Computed values

DFT (r2SCAN) run on Cu4Si3 in R-3m finished: unit cell volume (hexagonal axes, Z = 33) = 3331 Å³, volume per atom = 14.42 Å³
SevenNet-0 (machine-learned potential) run on Zn2Al2O5 in P63/mmc finished: unit cell volume = 190.4 Å³, number of atoms in the cell = 18, volume per atom = 10.58 Å³
DFT (PBEsol) run on SnGeSe2 in C2/m (remark: doubtful: it relaxed to a cell whose proportions differ from the given one's by over 8%) finished: unit cell volume = 190.0 Å³, number of formula units Z = 2
DFT (PBEsol) run on RbCuInF6 in P312 finished: unit cell volume (Z = 1) = 158.1 Å³
DFT (r2SCAN) run on KLi2Sb in Fm-3m finished: unit cell volume (16 atoms) = 372.8 Å³, volume per atom = 23.30 Å³
DFT (PBEsol) run on lonsdaleite Ge finished: unit cell volume = 91.34 Å³, number of atoms in the cell = 4, volume per atom = 22.83 Å³
r2SCAN+rVV10 run on KZn2As2 in I4/mmm finished: unit cell volume = 226.3 Å³, number of atoms in the cell = 10
r2SCAN+U run on Cr2TiV2O10 in P4_2nm finished: unit cell volume = 297.6 Å³, number of atoms in the cell = 30